First-principles data

Calculations on lead zirconate (R-3) (at 300 K) with r²SCAN+rVV10 yield a phonon thermal conductivity of 5.1 W/m·K, a κ_L (isotopically pure) of 5.1 W/m·K, a κ_lat (grain size 100 nm) of 3.3 W/m·K, a phonon thermal diffusivity D_ph of 2.4 mm²/s, an isochoric heat capacity per unit volume of 2.07 MJ/(m³ K) and a heat-capacity-weighted anharmonic linewidth (% of frequency) of 2.4. Measurements on PbZrO3 (Pbam) find a thermal conductivity of 0.0136 W/(cm K) (ceramic, 345.2 K, 74.5% dense, measured in vacuum).
With DFT-HSE06, we obtain for La3CI5 (P-1) a calculated energy band gap of 0.6 eV.
With optB86b-vdW, we obtain for CO2 (C2) a volumetric mass density of 2.67 g/cm3 and a decomposition energy (negative if stable) of 347 meV/atom. When CO2 (solid, Pa-3) is measured, the density is 1.565 g/cm³ (193 K).
Calculations on dimolybdenum carbide (Pnnm) with DFT-r2SCAN yield a formation energy from the elements of -0.1 eV/atom. In experiments on Mo2C (β, hexagonal, P63/mmc), the formation enthalpy is -46 kJ/mol (298 K).
With HSE06+D3, we obtain for Se2S (C2) (+0.5% biaxial strain in the (010) plane) a frequency of the lowest Γ-point optical mode (negative values denote imaginary frequencies) of 84.53 cm-1.
With r²SCAN+rVV10, we obtain for C8H7IO4 (Fdd2) a V/N of 11 Å³/atom.
With DFT-r2SCAN, we obtain for Mg3MnS4 (P2/c) a Néel temperature T_N of 24 K, a magnetic ordering temperature in the mean-field approximation of 35 K, a Weiss temperature θ_W of -55 K, a magnon band width of 4.3 meV, a largest spin-wave velocity of 2.3 km s⁻¹ and a lowest magnon velocity of 1.4 km s⁻¹.
With DFT-r2SCAN, we obtain for the (211) face of B2 TiRu a γ_surf of 3.0 J/m².
With r²SCAN shifted to the HSE06 gap, we obtain for Sr2Cu3O4Br2 (I4/mmm) a calculated absorption onset energy minus bandgap of 1.12 eV, an optical absorption edge at 10 μm⁻¹ (direct transitions only) of 3.51 eV, an α_dir(589 nm) of 0.00 per μm and a theoretical maximum power conversion efficiency of a 0.5 μm thick solar cell from direct absorption of 0.8 %.
Calculations on cesium yttrium neptunium selenide (Cs2Y2NpSe6) (C2/m) with r²SCAN+rVV10 shifted to the HSE06 gap yield an index of refraction at 589 nm for light polarized perpendicular to the ab-plane of 2.20, a refractive index at 589 nm in a direction 6° from the a axis of 2.40 and a n(589 nm, E nearly ⊥ ac) of 2.41.
With DFT-r2SCAN, we obtain for Ca3BCNBr2 (Pnma) an energy above the hull (EAH) of 0.0 meV/atom, an E_coh of 4.85 eV/atom and a volumetric mass density of 3.28 g/cm3.
With DFT-r2SCAN, we obtain for nickel arsenide (Ni2As) (Cmc21) a V/N of 12 Å³/atom.
With DFT-r2SCAN, we obtain for the Ba-Pd-In compound BaPd2In4 (Pnma) a mean net atomic charge of Ba from Bader analysis of 1.26 e, a mean net atomic charge of Pd from Bader analysis of -0.91 e and a mean net atomic charge of In from Bader analysis of 0.14 e.
With r²SCAN+rVV10, we obtain for potassium titanium sulfide (K2TiS3) (C2/c) a mean K on-site force constant of 31 N/m, a mean Ti on-site force constant of 247 N/m and a mean S on-site force constant of 114 N/m.
With TASK, we obtain for ilmenite CdTiO3 (R-3) a calculated smallest vertical gap minus fundamental gap at the TASK level of 0.06 eV.
Calculations on TaAsO5 (P4/n) with SevenNet-0 (machine-learned potential) yield an elastic tensor component C44 of 47.98 GPa, a Poisson's ratio from the Hill-averaged bulk and shear moduli of 0.175, a longitudinal sound velocity v_l (polycrystalline) of 4.786 km s⁻¹, a transverse sound velocity v_t of the polycrystalline aggregate of 3.002 km s⁻¹ and an elastic Debye temperature θ_D of 418.2 K.
With PBEsol on HSE06 bands+SOC, we obtain for tetragonal lead titanate a hole mobility at 300 K averaged over x, y and z of 61.73 cm2/V·s, a basal-plane μ_p at 300 K of 77.16 cm2/V·s and a mobility of holes in the c direction at 300 K of 30.89 cm2/V·s.
With r²SCAN+rVV10, we obtain for barium neptunium sulfide (Ba3NpS6) (R-3c) a principal component of the electric field gradient at the barium site of -8.24 ×10²¹ V/m², a η of the EFG at Ba of 0.24, a Ba quadrupolar coupling constant C_Q (absolute value) of 47.0 MHz, a maximum barium nuclear quadrupole resonance (NQR) frequency of 23.7 MHz, a principal component of the electric field gradient at the sulfur site of 1.70 ×10²¹ V/m² and a η of the EFG at S of 0.98.
With r²SCAN+U and HSE06, we obtain for cobalt gallium sulfide (Co5GaS8) (F-43m) a largest squared electromechanical coupling factor for thickness-shear vibration of 0.4 %, a largest effective transverse piezoelectric coefficient of a clamped film of 0.18 C/m² and a largest piezoelectric energy harvesting (PEH) figure of merit of 0.27 GPa.
Calculations on YPdGa (P-62m) with DFT-r2SCAN yield a number of electrons in occupied 4d states per Y atom of 2.0, a barycentre of the filled part of the Y 4d band referenced to the Fermi energy of -2.45 eV, a number of electrons in occupied 4d states per Pd atom of 9.2, a barycentre of the filled part of the Pd 4d band referenced to the Fermi energy of -3.61 eV, a number of electrons in occupied 4s states per Ga atom of 1.2 and a barycentre of the filled part of the Ga 4s band referenced to the Fermi energy of -6.41 eV.
With r²SCAN+rVV10, we obtain for SrHfO3 (010) [Pnma] covered by Ni3Sn4 (001) [C2/m] a closest atomic contact across the interface of 2.06 Å and an interfacial dipole of 1.50 eV.
With r²SCAN+SOC, we obtain for free carriers (electrons) in cesium persulfate (P21/c) (remark: The electrons are so heavy that they may hop rather than move in bands, which the calculation assumes) a Seebeck coefficient (1e+18 cm⁻³ doping, 900 K) of -784 uV/K, a Seebeck coefficient (1e+19 cm⁻³ doping, 900 K) of -585 uV/K, a Seebeck coefficient (1e+20 cm⁻³ doping, 900 K) of -386 uV/K and a Seebeck coefficient (1e+21 cm⁻³ doping, 900 K) of -179 uV/K.
With DFT-PBEsol, we obtain for SrMg2As2O8 (R-3) an elastic tensor component C13 of 37.02 GPa, an elastic tensor component C33 of 61.14 GPa, an elastic tensor component C44 of 42.32 GPa, a Poisson's ratio from the Hill-averaged bulk and shear moduli of 0.233, a longitudinal sound velocity v_l (polycrystalline) of 5.368 km s⁻¹ and a transverse sound velocity v_t of the polycrystalline aggregate of 3.167 km s⁻¹.
Calculations on the Mg-Pd-Cu-Zn compound MgPdCuZn (F-43m) with DFT-r2SCAN yield a 11 component of the elastic stiffness tensor in Voigt notation of 125 GPa, a 12 component of the elastic stiffness tensor in Voigt notation of 111 GPa and a 44 component of the elastic stiffness tensor in Voigt notation of 70.4 GPa.
With PET-OMAD-S (machine-learned potential), we obtain for In2AlP2As (I-4m2) (at 2 GPa) a V/N of 24 Å³/atom.
Calculations on FrCaAsO4 (P21/m) with DFT-r2SCAN yield an energy spacing of the two uppermost valence bands of 0.04 eV.
Calculations on scandium copper silver oxide (Sc2CuAgO4) (C2/m) (at 1.5 GPa) with DFT-r2SCAN yield a unit-cell parameter a of 24.34 Å, a b of 3.208 Å, a c of 5.541 Å, a volumetric mass density of 5.119 g/cm3, an average nearest-neighbor distance of 1.978 Å and a shortest Cu–neighbor distance in the first coordination shell of 1.857 Å.
With DFT-r2SCAN, we obtain for the Ti-Pd-Au compound TiPd2Au (P4/mmm) an imaginary dielectric function ε_2 (interband only) at 0.5 eV of 13, an imaginary dielectric function ε_2 (interband only) at 0.75 eV of 23, an imaginary dielectric function ε_2 (interband only) at 1 eV of 20, an imaginary dielectric function ε_2 (interband only) at 1.25 eV of 22, an imaginary dielectric function ε_2 (interband only) at 1.5 eV of 24 and an imaginary dielectric function ε_2 (interband only) at 2 eV of 30.
Calculations on NbVO4 (C2/m) (at 300 K) with r²SCAN+U yield a third-order force as a percentage of the second-order force for classical thermal displacements of 15, a % of heat-carrying phonon scattering from 4ph processes of 5 and a wave-like tunneling share of κ_L in percent of 3.
Calculations on vanadium ditelluride (R3m) (at 1.5 GPa) with PBEsol+DMFT yield a long-time d-shell moment in the paramagnet (maximum over sites) of 0.734 μ_B, a largest instantaneous d-shell magnetic moment of 2.007 μ_B and a mass enhancement m*/m of 1.722.
Calculations on amorphous Ge21S65Te14 with r²SCAN+rVV10 (remark: a learned potential made the glass) yield a specific mass of 3.08 g/cm3.
With DFT-r2SCAN, we obtain for Mg6Zn7 (R-3m) a 11 component of the elastic stiffness tensor in Voigt notation of 121 GPa, a 12 component of the elastic stiffness tensor in Voigt notation of 44.4 GPa, a 13 component of the elastic stiffness tensor in Voigt notation of 38.1 GPa, a 33 component of the elastic stiffness tensor in Voigt notation of 92.2 GPa, a 44 component of the elastic stiffness tensor in Voigt notation of 27.2 GPa and a 14 component of the elastic stiffness tensor in Voigt notation of 2.9 GPa.